DFT results

Formula & Symmetry & Theory & Unit cell volume [Å³] & Number of formula units Z & Volume per atom [Å³] \\
\hline
trigonal Ca3NbFe2S9 & P-3m1, no. 164 & PET-OMat-S (machine-learned potential) & 309.5 & 1 & 20.63 \\